Calculated properties

* BaLu2MnO5(210) surface in #62: r²SCAN+U E_surf 1.16 J/m^2
* ZnHg4Se2Te3 in C2/m: PET-OMat-S (machine-learned potential) formation energy -0.06 eV per atom
* Al5La3Ni in #189: r2SCAN meta-GGA (remark: metallic, and in good metals electrons carry most of the heat) electronic thermal conductivity κe at 300 K estimated using the Wiedemann-Franz law 7.7 W/m·K, B/G 1.74, longitudinal sound velocity vL 4.80 km s⁻¹, transverse acoustic velocity 2.74 km s⁻¹, Debye velocity 3.04 km s⁻¹, ΘD 319 K, minimum lattice thermal conductivity κ_min 0.71 W/m·K
* La2O6RhY in #14, oxygen vacancy, Wyckoff position 4e at (0.15, 0.04, 0.26): r²SCAN with HSE06 band edges (remark: further charges may be stable) (+1/+2) level relative to the valence band maximum 0.68 eV, (+1/+2) level's depth below the conduction band minimum 2.95 eV, (0/+1) level relative to the valence band maximum 1.29 eV, (0/+1) level's depth below the conduction band minimum 2.34 eV
* SrIrCuZn in R3m, -1.5% uniaxial strain along [1-100]: PET-MAD-S 1.6 (machine-learned potential) lowest zone-centre optic mode frequency (negative when imaginary) 64.92 cm⁻¹
* CoFe4La3O15Sr2 in #160: HSE06 hybrid DFT computed smallest valence-to-conduction band separation at the same k-point 0.43 eV
* CaMg7Si8O24 in P1: r2SCAN meta-GGA formation energy -3.09 eV per atom
* At6Cs2GdNa in #225: r²SCAN + spin-orbit coupling μ₀M_spin 0.17 T
* As10Cs13In6Nb2 in #2: r²SCAN+rVV10 electron m* at 3° relative to the c axis 3.6 mₑ, electron effective mass at 8° from the a axis 7.0 mₑ, electron effective mass at 6° from the normal to the ac plane 11 mₑ
* ZrCoGe in Pnma, (112) surface: r2SCAN meta-GGA work function Φ 4.13 eV
* Ag14Mn2Te9 in P-1: r²SCAN+rVV10 electron band mass 0.08 mₑ
* YLuO3/KNbO3, (001) orientation, at the in-plane lattice constant of KNb0.75Sb0.25O3: a dielectric-dependent hybrid + spin-orbit coupling computed Eg(YLuO3) 6.343 eV, computed Eg(KNbO3) 2.904 eV
* HoNi10Si2 in #129: r2SCAN meta-GGA G-modulus 83.4 GPa, Young modulus 218 GPa, Poisson's ratio ν 0.31, crystallographic density Dx 8.88 g/cm³, B 189 GPa, Ranganathan–Ostoja-Starzewski anisotropy index 0.11
* BrClGeLa2 in #156: r²SCAN+rVV10 m*_DOS (electrons) 1.2 mₑ, NC (300 K) 3.2e+19 cm⁻³, energy offset of the second conduction band from the first 1.64 eV, effective mass of a hole (m*h) 2.0 mₑ, hole DOS effective mass 4.8 mₑ, 300 K effective density of valence-band states NV 2.7e+20 cm⁻³
* Li2CeFeH8 in P2/m: r2SCAN meta-GGA spin polarization at EF 100 %
* SiTe3Y in #162: r²SCAN+rVV10 bulk modulus K 23 GPa